DFT results

Crystal & Space group & Case & Theory & Calculated band gap [eV] & experimental value \\
\hline
CeHCl$_{5}$ & C2/c & - & HSE06 & 2.9 & - \\
Cs$_{6}$TaO$_{4}$ & C222$_{1}$ & - & HSE06 & 0.0 & - \\
In$_{3}$PAsSb & Pm & under uniaxial strain of -1.2% in the [100] direction & SOGGA & 0.0 & - \\
α-lead monoxide & - & +1.5% biaxial strain parallel to (110) & GLLB-SC & 2.7 & unstrained PbO (α-PbO litharge, tetragonal, P4/nmm): band gap 1.92 eV \\